First-principles data

| compound | symmetry | method | result |
|---|---|---|---|
| iron cobalt nickel silicide (Fe6CoNi2Si3) | #44 | SevenNet-0 (machine-learned potential) | unit-cell volume (Z = 2) 266.2 Å³ |
| tetragonal InAgSe2 | - | DFT (LDA) | volume of the unit cell (16 atoms) 435.1 Å³ |
| barium tin tantalum oxide (Ba7SnTa16O48) | #162 | r²SCANh | unit cell volume 1110 Å³; number of atoms in the cell 72 |
| lithium titanium oxide (Li3Ti2O5) | #71 | r²SCAN+U | conventional cell volume (Z = 2) 173.0 Å³ |
| platinum gold zirconium oxide (PtAu2ZrO5) | #31 | DFT-r2SCAN | cell volume 1011 Å³; number of formula units Z 8 |
| ScSbSe2 | #11 | r²SCAN+rVV10 | volume of the unit cell 223.1 Å³; number of atoms in the cell 8 |
| Ba2BiTaO6 | R-3 | PET-OMat-S (machine-learned potential) | cell volume V (hexagonal axes, Z = 3) 487.0 Å³ |
| NiAs-type MgS | #194 | DFT-HSE06 | volume of the conventional unit cell 70.42 Å³; number of formula units Z 2 |
| LaPtNiSi | R3m | DFT-r2SCAN | unit cell volume (hexagonal axes, 12 atoms) 227.7 Å³ |
| Cu4Ag3Sn3 intermetallic | #156 | DFT-PBEsol | unit cell volume 182.8 Å³; number of atoms in the cell 10 |
| WNb10 intermetallic | #12 | DFT-HSE06 | unit cell volume 387.5 Å³; number of formula units Z 2 |
| K2OsO6H4 | #139 | DFT-r2SCAN | volume of the unit cell 277.2 Å³; number of atoms in the cell 26 |
| Mg2Zn2S3Te | R3m | PET-OMat-S (machine-learned potential) | conventional cell volume (hexagonal axes) 575.7 Å³; number of atoms in the cell 24; volume per atom 23.99 Å³ |
| DyNbO4 | I41/amd | DFT-PBEsol | volume of the conventional unit cell (Z = 4) 346.2 Å³; volume per atom 14.42 Å³ |
| titanium zirconium germanide (TiZrGe) | #63 | DFT-PBEsol | unit cell volume 214.4 Å³; number of formula units Z 4; volume per atom 17.87 Å³ |
| TiNb intermetallic | #59 | DFT-PBEsol | cell volume 135.9 Å³; number of atoms in the cell 8; volume per atom 16.98 Å³ |
| hafnium zirconium titanium selenide (HfZr2TiSe8) | #115 | MACE-MPA-0 (machine-learned potential) | volume of the unit cell 282.7 Å³; number of formula units Z 1 |
| strontium arsenide (Sr3As2) | #164 | DFT-PBEsol | volume of the unit cell (5 atoms) 158.4 Å³ |
| scandium indium nitride (ScIn7N8) | #12 | GFN1-xTB (tight binding) | unit cell volume 368.1 Å³; number of atoms in the cell 32; volume per atom 11.50 Å³ |
| W3Mo5N8 | P-3m1 | DFT-PBEsol | conventional cell volume 158.0 Å³; number of formula units Z 1 |
| YTi3O6 | R3 | DFT-HSE06 | unit cell volume (hexagonal axes, 30 atoms) 335.3 Å³ |
| Sc4InAl intermetallic | #38 | DFT-r2SCAN | unit cell volume (12 atoms) 266.0 Å³ |
| rhenium boride (ReB3) | #187 | DFT-PBEsol | unit cell volume (Z = 1) 33.28 Å³ |
| barium bismuth oxide (Ba3BiO5) | #83 | r²SCAN+rVV10 | volume of the unit cell (18 atoms) 344.0 Å³; volume per atom 19.11 Å³ |